crystal & symmetry & case & theory & remark & result \\
\hline
In2Ga2AlAs5 & I-4m2 & - & vdW-DF3-opt1 & doubtful: it includes the strain energy of another functional's geometry & enthalpy of formation -0.28 eV/atom \\
GaPdPt2 & Fmmm, orthorhombic & - & r²SCAN & - & EFG V_zz (Pd) 4.86 ×10²¹ V/m²; quadrupole asymmetry parameter for palladium 0.83; absolute value of the nuclear quadrupole coupling constant of palladium 77.5 MHz; highest ν_NQR(Pd) 21.1 MHz; EFG V_zz (Ga) -4.00 ×10²¹ V/m²; quadrupole asymmetry parameter for gallium 0.45 \\
Mg2Zr2Ti & I4/mmm & - & r²SCAN+D3(BJ)-ATM & - & enthalpy of formation -0.02 eV/atom \\
CdH12TeO9 & R3 & - & GW (G0W0 from HSE06) & - & computed E_g 7.06 eV \\
C20H14MnO10 & P-1 & - & r²SCAN+rVV10 & - & m*_DOS (electrons) 5.7 m0; conduction-band effective DOS at 300 K 3.4e+20 cm⁻³; energy separation to the next conduction band of the same spin 0.30 eV; energy of the opposite-spin conduction band minimum above the CBM 0.03 eV; hole mass 14 m0; density of states effective mass of holes 8.1 m0 \\
CaO8Si2Sr3 & C2/c, monoclinic & - & a search for hops corrected in HSE06 (with a learned potential, which alone relaxed some or all structures) & - & HSE06 migration barrier of interstitial Cu along the lowest-energy path 0.297 eV \\
GeMg2S4 & Imma, orthorhombic & - & r²SCAN+rVV10 & - & volumetric mass density 2.96 g/cm3; energy above the lowest-energy combination of other phases 167 meV/atom; energy of cohesion 3.87 eV/atom \\
AgLa2Rh3Sb4 & P-4m2, tetragonal & - & r²SCAN & - & mean ε2 over 800–2500 nm (interband only, no Drude term) 25 \\
Ga3In2O3P3 & Pmm2, orthorhombic & - & r²SCAN & - & computed minimum direct energy gap 0.911 eV \\
Ge2Ni8Si & C2/m, monoclinic & - & r²SCAN & - & EFG V_zz (Ge) 6.12 ×10²¹ V/m²; quadrupole asymmetry parameter for germanium 0.72; absolute value of the nuclear quadrupole coupling constant of germanium 29.0 MHz; highest ν_NQR(Ge) 4.62 MHz; EFG V_zz (Si) -2.00 ×10²¹ V/m²; quadrupole asymmetry parameter for silicon 0.35 \\
AuO2Sr & P4/mmm, tetragonal & - & GGA-PBEsol & - & elastic stiffness c33 131.2 GPa; elastic stiffness c44 25.79 GPa; VRH Poisson's ratio 0.309; polycrystalline P-wave velocity 4.480 km s⁻¹; v_t (polycrystal) 2.357 km s⁻¹; Debye temperature Θ_D from the average sound velocity 319.3 K \\
monoclinic dilithium hexafluorozirconate & P21/c, monoclinic & - & r²SCAN shifted to the HSE06 gap & - & energy at which direct absorption first reaches 1 per micrometre 8.70 eV; computed energy difference ΔE (absorption onset minus band gap) 0.09 eV; energy at which direct absorption first reaches 10 per micrometre 8.89 eV; α at 589 nm (direct transitions only) 0.00 per μm; ideal solar cell efficiency for a 0.5 μm thick absorber with direct absorption only 0.0 % \\
SrSn2Cl6·5H2O & C2/c, monoclinic & N_O, Wyckoff position 8f (0.18, 0.07, 0.32), chemical potentials set by the host's decomposition products & r²SCAN+rVV10 with HSE06 band edges & - & midgap formation energy 1.57 eV \\
Al8LaY3 & P3m1, trigonal & - & r²SCAN & metallic, and in good metals electrons carry most of the heat & K/μ 1.32; longitudinal wave velocity 6.22 km s⁻¹; transverse sound velocity 3.81 km s⁻¹; average elastic wave velocity v_m 4.21 km s⁻¹; θ_Debye 456 K; minimum lattice thermal conductivity κ_min 1.0 W/mK \\
CoCs2I5 & I4mm, tetragonal & - & r²SCAN+U+rVV10 & - & computed minimum direct band gap 0.22 eV; computed band gap in the presence of spin-orbit coupling 0.00 eV \\
CuNiO4Rb2 & Fdd2, orthorhombic & - & r²SCAN+U & - & mean atomic spin moment of nickel including its induced spin density 1 Bohr magnetons \\
BrI2K3 & P-3m1, trigonal & - & r²SCAN & - & volumetric mass density 3.00 g/cm3; energy above the lowest-energy combination of other phases 6 meV/atom; energy of cohesion 2.86 eV/atom \\
Ru2SiZr & Fm-3m, cubic & - & r²SCAN + SOC & The undoped crystal's own electrons and holes change the coefficient by 10 μV/K or more up to 10¹⁹ per cm³ at 600 K and up to 10¹⁹ at 900 K, and the second set's often at heavier doping and lower temperature too. Those values hang on the gap, and on giving electrons and holes the same relaxation time. HSE06 gives these bands a gap of 0.89 eV & undoped electrical conductivity over relaxation time at 300 K 0.0043 ×10¹⁸ per Ω m s; undoped electrical conductivity over relaxation time at 600 K 0.40 ×10¹⁸ per Ω m s; undoped electrical conductivity over relaxation time at 900 K 2.3 ×10¹⁸ per Ω m s \\
TaRuNiAl & F-43m & - & HSE06 & - & softest optical mode frequency at q = 0 (negative if unstable) 143.3 cm⁻¹ \\
As3In5P2 & I-4m2, tetragonal & +0.8% isotropic strain within the (110) plane & HSE06 & - & strain perpendicular to the (110) plane -0.955 % \\
Lu5Sn3 & P63/mcm, hexagonal & - & MS2 & - & mean atomic volume 25.2 Å³/atom \\
HfZrSnO6 & P21/c & no spin & r²SCAN+rVV10 & - & computed minimum direct band gap 2.40 eV \\
CdP2Rb4 & R-3m, rhombohedral & - & GGA-PBEsol & - & softest optical mode frequency at q = 0 (negative if unstable) 38.64 cm⁻¹; Tr(κ_L)/3 at 300 K 0.893 W/mK; κ_ph(300 K) perpendicular to the c axis 0.927 W/mK; phonon thermal conductivity along the c-axis at 300 K 0.825 W/mK; directionally averaged lattice thermal conductivity at 300 K without isotope scattering 0.896 W/mK \\
PbFCl-type calcium hydride chloride & P4/nmm, tetragonal & - & r²SCAN & - & single-axis rms displacement u_rms (Ca, 298 K) 0.100 Å; single-axis rms displacement u_rms (H, 298 K) 0.151 Å; single-axis rms displacement u_rms (Cl, 298 K) 0.108 Å \\